r2SCAN, harmonic, at constant volume gives intermetallic Ca2PdGa3 (Cm, no. 8) a harmonic heat capacity at 298 K by r2SCAN of 143.4 J/(mol K).
r2SCAN, harmonic, at constant volume gives SrF2 (strontium fluoride) (P-62m, no. 189) a harmonic heat capacity at 298 K by r2SCAN of 67.8 J/(mol K). Experiment gives SrF2 (Fm-3m) a heat capacity of 69.9 J/(mol K) (295 K).
r2SCAN, harmonic, at constant volume gives Cr6O11 (chromium oxide) (P-1, no. 2) (element: O) a harmonic heat capacity at 298 K by r2SCAN of 304 J/(mol K).
r2SCAN+rVV10, harmonic, at constant volume predicts that ordered KTe0.5Se1.5 (P21/c, no. 14) has a harmonic heat capacity at 298 K by r2SCAN of 72.3 J/(mol K).
r2SCAN+rVV10, harmonic, at constant volume predicts that Sc3AsTe2 (R-3m) has a harmonic heat capacity at 298 K by r2SCAN of 141.0 J/(mol K).
r2SCAN+rVV10, harmonic, at constant volume predicts that HfGe2MoTe3O2F16 (C2) has a harmonic heat capacity at 298 K by r2SCAN of 510 J/(mol K).
r2SCAN, harmonic, at constant volume gives intermetallic LuNi (I41/amd, no. 141) a harmonic heat capacity at 298 K by r2SCAN of 48.4 J/(mol K).
r2SCAN, harmonic, at constant volume gives NaZnSb (sodium zinc antimonide) (Pbca, no. 61) a harmonic heat capacity at 298 K by r2SCAN of 72.3 J/(mol K).
r2SCAN+rVV10, harmonic, at constant volume predicts that AcO (actinium oxide) (P-3m1, no. 164) has a harmonic heat capacity at 298 K by r2SCAN of 44.8 J/(mol K).
r2SCAN, harmonic, at constant volume predicts that K3Pb5ThF17 (potassium lead thorium fluoride) (P1, no. 1) (element: F) has a harmonic heat capacity at 298 K by r2SCAN of 601 J/(mol K).
r2SCAN, harmonic, at constant volume predicts that monoclinic SrAl2O4 has a harmonic heat capacity at 298 K by r2SCAN of 121.8 J/(mol K). Experiment gives it a heat capacity of 119.03 J/(mol K) (298 K).
r2SCAN+rVV10, harmonic, at constant volume predicts that zinc-blende ZnS has a harmonic heat capacity at 298 K by r2SCAN of 44.8 J/(mol K). As measured, ZnS (F-43m) has a heat capacity of 11 cal/(mol K) (sphalerite, 298 K).